r2SCAN+rVV10 run on C20H20F6O4PS12 (P-1, No. 2) finished: formation energy = -0.38 eV per atom
r2SCAN shifted to the HSE06 gap run on LiSi2N3 (Cmc21) finished: onset of direct absorption at 1 per μm = 6.97 eV, theoretical onset above band gap = 0.47 eV, onset of direct absorption at 10 per μm = 7.15 eV, direct absorption at 589 nm = 0.00 per μm, efficiency of an ideal solar cell 0.5 μm thick by direct absorption = 0.0 %
r2SCAN+rVV10 run on SrCaBr4 (P2/m, No. 10) finished: hole mass (normal to the bc plane) = 0.64 m_e, hole mass (along b) = 2.0 m_e, hole mass (along c) = 2.1 m_e
r2SCAN+rVV10 run on Ba2ZnSbS5 (Cmc21) finished: quadrupole coupling size (Sb) = 133 MHz, highest NQR line (Sb) = 39.6 MHz
DFT-HSE06 run on InAl2F9 (P321, No. 150) finished: electronic permittivity = 1.98, refractive index = 1.41, birefringence = 0.016, reflectance below the gap = 0.029, electronic polarisability = 8.62 Å³ per formula unit
DFT-HSE06 run on Hf2TiAl (Fm-3m, No. 225) (remark: doubtful) finished: volume = 19.5 Å³ per atom
DFT-r2SCAN run on Ca2Rh4ZnAs3 (P-4m2) finished: mean Bader charge (Ca) = 1.43 e, mean Bader charge (Rh) = -0.56 e, mean Bader charge (Zn) = 0.33 e, mean Bader charge (As) = -0.31 e
DFT-r2SCAN run on Y2Sn5 (Pmmn, No. 59) finished: vibrational free energy (50 K) = 20 meV/atom, vibrational free energy (100 K) = 13 meV/atom, vibrational free energy (200 K) = -14 meV/atom, vibrational free energy (298 K) = -53 meV/atom, vibrational free energy (600 K) = -216 meV/atom, vibrational free energy (1000 K) = -493 meV/atom
DFT-r2SCAN run on Tl3(CO3)F (P63/m) (remark: has imaginary modes) finished: most imaginary phonon frequency = -70 cm-1, highest phonon frequency = 1430 cm-1, highest longitudinal phonon frequency at gamma = 1426 cm-1
DFT-r2SCAN run on YbTcSi2O7 (C2, No. 5) finished: volume = 11.8 Å³ per atom
DFT-r2SCAN run on Al5C3N (P63mc) finished: percent change of axes for 1 percent of volume (a) = 0.33, percent change of axes for 1 percent of volume (c) = 0.34
r2SCAN+rVV10 run on Cu2ZnGeTe3S (Cm), (001) surface, ending in half a plane of Cu over Te finished: work function = 4.78 eV
DFT-r2SCAN run on Cs2LaCu3F12 (R-3m, No. 166) finished: site moments (Cu) = 0.96 μB
DFT-r2SCAN run on Y7Cu16Sc8GaTe32 (Cm, No. 8) finished: net magnetic moment = 0.00 μB per atom
DFT-r2SCAN run on AgZnGaS3 (Cm) finished: specific heat at 300 K = 0.404 J/(g K)
DFT-r2SCAN run on CsRbTl2F4 (P2/m, No. 10) finished: mean Bader charge (Cs) = 0.88 e, mean Bader charge (Rb) = 0.89 e, mean Bader charge (Tl) = 0.82 e, mean Bader charge (F) = -0.85 e
DFT (LDA) run on HfPd2In (P4/mmm, No. 123), +1.5% uniaxial deformation along [100] finished: volume = 17.3 Å³ per atom
DFT-r2SCAN run on MnCoRuGa (F-43m, No. 216) finished: volume = 12.7 Å³ per atom
DFT-r2SCAN run on MgP4 (magnesium tetraphosphide) (P2_1/c, No. 14) (remark: without LO-TO splitting) finished: highest zone-center phonon frequency = 491 cm⁻¹
DFT-PBEsol run on TiSiC2 (Cm, No. 8) (remark: without LO-TO splitting) finished: highest zone-center phonon frequency = 768 cm⁻¹
r2SCAN+rVV10 with HSE06 band edges run on SnS2 (tin disulfide) (R-3m, No. 166), Ni atom occupying a Sn lattice site (NiSn), Wyckoff 6c, x = 0, y = 0, z = 0.44, in the chemical potential limit that most favors the defect (remark: further charges may be stable) finished: formation energy with Fermi level at valence band top (charge +2) = 0.72 eV, formation energy with Fermi level at valence band top (charge 0) = 0.99 eV, formation energy with Fermi level at valence band top (charge -1) = 2.72 eV, formation energy with Fermi level at valence band top (charge -2) = 5.06 eV
DFT-r2SCAN run on LaCdAsO (P4/nmm, No. 129) finished: formation energy = -2.02 eV per atom
r2SCAN+rVV10 run on cubic BaF2(111) on top of cubic PbTiO3(110) finished: shortest distance across = 2.02 Å, interface dipole = -1.08 eV
r2SCAN, against HSE06's band edges run on 8H-silicon carbide, B atom occupying a Si lattice site (BSi) finished: defect's deepest level, from the nearer band edge = 0.44 eV, B's acceptor level above the valence-band top = 0.44 eV
r2SCAN+rVV10 and HSE06 run on linarite (PbCu(SO4)(OH)2) finished: strongest infrared line = 3013 cm-1, strongest infrared line's intensity = 3221 km/mol, total infrared intensity = 9939 km/mol, highest polar longitudinal frequency = 3574 cm-1
PBEsol+DMFT run on Li3NiO2 (P4_2/mnm, No. 136) finished: largest lasting moment of a d shell in the paramagnet = 1.029 μB, largest instantaneous moment of a d shell = 1.171 μB
DFT-r2SCAN run on SrCoSi (P4/nmm) finished: plasma energy = 3.3 eV, root mean square Fermi speed = 0.46 ×10⁶ m/s, coupling weighted logarithmic mean phonon energy = 20 meV, coupling weighted root mean square phonon energy = 26 meV, lambda times mean square phonon energy = 120 meV², phonon energy below which half of lambda lies = 19 meV
r2SCAN+U run on LaCrF7 (P2_1/c, No. 14) finished: elastic constant (C46) = -18.8 GPa
DFT-r2SCAN run on BaLa5Sn3 (P6_3/mcm, No. 193) finished: mean Bader basin volume (Ba) = 29.4 Å³, mean Bader basin volume (La) = 28.2 Å³, mean Bader basin volume (Sn) = 43.7 Å³
DFT-r2SCAN run on Hf4TaC3N2 (Cm), neutral N-on-C antisite (next to 5 Hf and 1 Ta), 30-atom cell finished: mean outward shift of the defect site's first shell of neighbours = 0.018 Å, largest shift of a host atom = 0.054 Å
DFT-r2SCAN run on CrSbS (P213) finished: magnetisation = 0.58 T
DFT-r2SCAN run on TeSe2 (P2_1, No. 4) finished: refractive indices for light polarised (along z) = 2.793, refractive indices for light polarised (along b) = 3.479, refractive indices for light polarised (along a) = 3.798